Computed values

According to DFT (r2SCAN), EuCoO3 (space group Pnma, No. 62) (remark: doubtful) has a conventional cell volume (Z = 4) of 216.9 Å³.
At the MACE-MPA-0 (machine-learned potential) level, PbZn4SeTe4 (space group R3m, No. 160) shows a cell volume (hexagonal axes) of 941.8 Å³ and a number of atoms in the cell of 30.
According to r²SCAN+rVV10, RbIn2PuBr6 (space group P1, No. 1) has a cell volume (Z = 1) of 374.6 Å³ and a volume per atom of 37.46 Å³.
According to DFT (r2SCAN), Co2PtNi3Al6 (space group P2/m, No. 10) has a unit cell volume of 145.9 Å³, a number of formula units Z of 1 and a volume per atom of 12.16 Å³.